{"formula": "AgLaOS(001) (P4/nmm)/B4C(010) (Cm) stack", "xc": "r²SCAN+rVV10 with HSE06 band edges", "VBO (AgLaOS − B4C) [eV]": -0.0829, "CBO (AgLaOS − B4C) [eV]": -1.47}
{"formula": "P212121 BeO2H2(001) on Pm-3m Na3OCl(100)", "xc": "r²SCAN+rVV10 with HSE06 band edges", "VBO (BeO2H2 − Na3OCl) [eV]": -2.50, "CBO (BeO2H2 − Na3OCl) [eV]": 1.45}
{"formula": "Na2Se(111) (Fm-3m)/GaAs(100) (F-43m) stack, fit 4", "xc": "r²SCAN+rVV10 with HSE06 band edges", "VBO (Na2Se − GaAs) [eV]": -1.32, "CBO (Na2Se − GaAs) [eV]": 0.317}
{"formula": "Cmc21 Si2N2O(110) on Pmc21 AlGaN2(010) [wurtzite (10-10)]", "xc": "r²SCAN+rVV10 with HSE06 band edges", "VBO (Si2N2O − AlGaN2) [eV]": -0.217, "CBO (Si2N2O − AlGaN2) [eV]": 2.04}
{"formula": "F-43m ZnSe(110) on Pnma NdGaO3(001)", "xc": "r²SCAN+rVV10 with HSE06 band edges", "remark": "4f levels left out", "VBO (ZnSe − NdGaO3) [eV]": 2.37, "CBO (ZnSe − NdGaO3) [eV]": -0.960}
{"formula": "Immm K2PtS2(001) on C2/c MgGeO3(110)", "xc": "r²SCAN+rVV10 with HSE06 band edges", "VBO (K2PtS2 − MgGeO3) [eV]": 3.95, "CBO (K2PtS2 − MgGeO3) [eV]": 1.77}
{"formula": "MgBr2(0001) (P-3m1)/K2HgO2(001) (I4/mmm) stack", "xc": "r²SCAN+rVV10 with HSE06 band edges", "VBO (MgBr2 − K2HgO2) [eV]": -3.83, "CBO (MgBr2 − K2HgO2) [eV]": -1.65}
{"formula": "CuBr(110) (F-43m)/AlInAs2(112) (P-4m2) [zincblende (110)] stack, fit 2", "xc": "r²SCAN+rVV10 with dielectric-dependent hybrid r²SCAN band edges", "remark": "this method missed its lab check", "VBO (CuBr − AlInAs2) [eV]": -0.67, "CBO (CuBr − AlInAs2) [eV]": 0.42}